First-principles data

Task: estimate the WC result for GaAlP2 in P-4m2.
Answer: mean electron mass 0.43 electron masses

Task: estimate the r2SCAN+rVV10 result for Mg2SbI in No. 164.
Answer: mean electron mass 0.51 electron masses